Calculated properties

compound; symmetry; functional; result
hexagonal TiMn2GaC2; P63/mmc, hexagonal; r2SCAN; "number of electrons in occupied 4p states per Ga atom 2.3; occupied Ga 4p band center relative to the Fermi level -3.69 eV; number of electrons in occupied 2p states per C atom 3.4; occupied C 2p band center relative to the Fermi level -4.58 eV"
monoclinic SrFe2Ge2; C2/m, monoclinic; r2SCAN; "number of electrons in occupied 3d states per Fe atom 6.7; occupied Fe 3d band center relative to the Fermi level -2.86 eV; number of electrons in occupied 4s states per Ge atom 1.6; occupied Ge 4s band center relative to the Fermi level -8.88 eV; number of electrons in occupied 4p states per Ge atom 3.5; occupied Ge 4p band center relative to the Fermi level -2.82 eV"